CaGaIrO6 [P-31c]
functional: HSE
calculated minimum direct band gap: 0.26 eV

Pb8CdB6O18 [R-3]
functional: r²SCAN
calculated band gap Eg: 3.32 eV

SrScSb [I4/mmm]
functional: GAM
density of states N(E) averaged over approximately EF ± 0.4 eV: 1.142 states/eV per atom

La4Ge2As [I-42d]
functional: phonons alone in r2SCAN, at 300 K
electronic mean free path ℓ at T = 300 K from r²SCAN, with any spin–orbit coupling correction included: 1.3 nm
intrinsic (phonon-limited) resistivity ρe-ph at T = 300 K (r²SCAN plus SOC correction, if any): 289.65 uOhm cm

potassium octahydrotriborate [P2_1/m], mobile holes (h⁺)
functional: r2SCAN + SOC
Seebeck coefficient at 900 K and a carrier concentration of 1e+18 cm⁻³: 817 μV/K
Seebeck coefficient at 900 K and a carrier concentration of 1e+19 cm⁻³: 618 μV/K
Seebeck coefficient at 900 K and a carrier concentration of 1e+20 cm⁻³: 421 μV/K
Seebeck coefficient at 900 K and a carrier concentration of 1e+21 cm⁻³: 228 μV/K

Ir3MnZr4 [I4/mmm]
functional: r²SCAN
magnitude of CQ(Mn): 2.05 MHz
max. NQR freq. (Mn): 0.615 MHz

V7P6O24 [P-1]
functional: r2SCAN+U
site magnetic moment (max.): 2.23 μB
spontaneous magnetization: 0.00 T
energy gain of the FM state over the most stable alternative spin configuration: -8 meV per magnetic atom

ordered Hg0.5Cd0.5Se0.5S0.5 [R3m], lithium substitutional on cadmium (LiCd)
functional: r2SCAN+rVV10 with HSE06 band edges
(0/1−) charge transition level above the VBM: 0.03 eV
(0/1−) charge transition level below the CBM: 0.66 eV

HfTiAl [P63/mmc]
functional: r²SCAN
CIE 1976 lightness: 77
CIELAB red-green coordinate a*: 0.00
CIELAB yellow-blue coordinate b*: 1
C*ab: 1

InP (100) (F-43m) covered by CuI (100) (F-43m), lattice match 2
functional: r2SCAN+rVV10
minimum atom–atom separation across the interface: 2.19 Å

Pb3Ba9N2 [P-3m1]
functional: r²SCAN
mean Bader atomic volume of barium: 32.6 Å^3
mean Bader atomic volume of lead: 63.8 Å^3
mean Bader atomic volume of nitrogen: 18.4 Å^3

ordered CdS0.8Se0.2 [R3m], at 2 gigapascals
functional: GGA-PBEsol
wavenumber of the lowest-lying optical phonon at the Brillouin zone centre (negative if imaginary): 24.10 cm^-1